Computed values

We ran r2SCAN+rVV10 on Ag2 Ba1 Sn1 Te4 in No. 23 and found that its principal component of the electric field gradient at the tin site is 1.35 ×10²¹ V/m², its principal component of the electric field gradient at the tellurium site is 42.7 ×10²¹ V/m² and its asymmetry parameter of the electric field gradient at Te is 0.70.
When Ge3 Mg4 Sn1 Sr2 in No. 115 is calculated with DFT-r2SCAN, the principal component of the electric field gradient at the strontium site is 2.50 ×10²¹ V/m², the asymmetry parameter of the electric field gradient at Sr is 0.16, the modulus of the strontium nuclear quadrupole coupling e²Qq/h is 18.4 MHz, the position of the highest-frequency peak in the strontium NQR spectrum is 3.06 MHz, the principal component of the electric field gradient at the tin site is -24.4 ×10²¹ V/m² and the asymmetry parameter of the electric field gradient at Sn is 0.00.
We ran DFT-r2SCAN on Mg6RhAu5 in Cmmm and found that its principal component of the electric field gradient at the rhodium site is 0.74 ×10²¹ V/m².
When Br5 Cs2 F1 Tc1 in No. 107 is calculated with r2SCAN+rVV10, the principal component of the electric field gradient at the cesium site is 3.15 ×10²¹ V/m², the asymmetry parameter of the electric field gradient at Cs is 0.02, the modulus of the cesium nuclear quadrupole coupling e²Qq/h is 0.261 MHz, the position of the highest-frequency peak in the cesium NQR spectrum is 0.056 MHz, the principal component of the electric field gradient at the technetium site is -5.69 ×10²¹ V/m² and the asymmetry parameter of the electric field gradient at Tc is 0.00.